With r2SCAN with HSE06 band edges, we obtain for a nitrogen interstitial defect (N_{i}) in indium gallium zinc oxide (R3m, #160) (remark: further charges may be stable) a trap level Et − Ev (3+/+) of 1.11 eV and a trap depth Ec − Et (3+/+) of 1.90 eV.

With HSE06, we obtain for a complex of substitutional bismuth and a carbon interstitial defect (Bi_{Si}–C_{i}) in diamond cubic silicon (Fd-3m, #227) (remark: at or just beyond a band edge in HSE06) a trap level Et − Ev (2+/+) of 0.01 eV and a trap depth Ec − Et (2+/+) of 1.13 eV.

With r2SCAN with HSE06 band edges, we obtain for an oxygen-site vacancy (v_{O}) in scandium vanadate (Cmcm, #63) (8f site at (0, 0.24, 0.04)) (remark: further charges may be stable) a trap level Et − Ev (2+/+) of 2.25 eV, a trap depth Ec − Et (2+/+) of 2.37 eV, a trap level Et − Ev (+/0) of 3.68 eV and a trap depth Ec − Et (+/0) of 0.95 eV.

Calculations on Ga on As's site next to In on Ga's site in zinc-blende GaAs (F-43m) with r2SCAN yield a trap level Et − Ev (+/0) of -0.01 eV, a trap level Et − Ev (0/-) of 0.30 eV and a trap level Et − Ev (-/2-) of 0.72 eV.

With r2SCAN, we obtain for a complex of an oxygen substitutional on sulfur and a tungsten-site vacancy (O_{S}–V_{W}) in 2H-tungsten disulfide (P6_3/mmc, #194) a trap level Et − Ev (0/-) of 0.01 eV and a trap level Et − Ev (-/2-) of 0.59 eV.

With r2SCAN, we obtain for a complex of substitutional arsenic and a hydrogen interstitial defect (As_{C}–H_{i}) in cubic diamond (carbon) a trap level Et − Ev (+/0) of 2.09 eV.

With DD-RSH-CAM, we obtain for a lithium substitutional on mercury (Li_{Hg}) in HgCd2Te3 (Cmc2_1, #36) a trap level Et − Ev (0/-) of 0.04 eV and a trap depth Ec − Et (0/-) of 1.36 eV.

Calculations on a hydrogen interstitial defect (H_{i}) in Si2(CN2)N2 (Aea2, #41) with r2SCAN with HSE06 band edges yield a trap level Et − Ev (+/-) of 2.77 eV and a trap depth Ec − Et (+/-) of 3.01 eV.